First-principles data

- MgZn3S4 (Pm), (001) surface, ending in ZnS over MgS, from the bulk band edges: r2SCAN meta-GGA surface electron affinity 3.8 eV